Sc2CS (space group R-3m) / r2SCAN / cell volume V (hexagonal axes) 184.0 Å³ / number of formula units Z 3
Zn₆La₂Ge₃ (space group P6̄2m) / PBEsol / cell volume V (11 atoms) 204.8 Å³ / volume per atom 18.61 Å³
Pb₆MgPr (space group Fm3̄m) / r2SCAN+rVV10 / cell volume V (32 atoms) 925.1 Å³
Sc₃HfN₄ (space group Pm3̄m) / PET-OMAD-S (machine-learned potential) / cell volume V 88.96 Å³ / number of formula units Z 1
Nb₇Al₂O₁₁ (space group P3̄m1) / r2SCAN / cell volume V 228.8 Å³ / number of formula units Z 1
SnZrCa₂O₆ (space group I4/m) / PBEsol / cell volume V (20 atoms) 254.8 Å³
olivine NiLiPO₄ / revPBE+D3 (remark: D3 may have made this false) / cell volume V (Z = 4) 274.7 Å³
Cu₃Ta₂Ti₂ (space group P6/mmm) / PBE / cell volume V 104.0 Å³ / number of formula units Z 1
Bi₂CaO₆ (space group P3̄1m) / r2SCAN+rVV10 / cell volume V (9 atoms) 130.6 Å³
Sc8P4SeS3 (space group Fmm2) / HSE06 / cell volume V (64 atoms) 1180 Å³
LuAsTe (space group P4/nmm) / r2SCAN / cell volume V 144.4 Å³ / number of atoms in the cell 6
Al₂Zn₂Cd₃Te₈ (space group F222) / r2SCAN / cell volume V (60 atoms) 1934 Å³ / volume per atom 32.24 Å³
LuCu6O8 (space group Pm-3) / r2SCAN+U / cell volume V 163.2 Å³ / number of formula units Z 1
monoclinic Na₂CO₃ / PBEsol / cell volume V (Z = 4) 274.4 Å³ / volume per atom 11.43 Å³
rocksalt CsCl (space group Fm3̄m) / revPBE / cell volume V (Z = 4) 354.5 Å³ / volume per atom 44.31 Å³
InOF (space group Fddd) / r2SCAN / cell volume V (48 atoms) 635.0 Å³ / volume per atom 13.23 Å³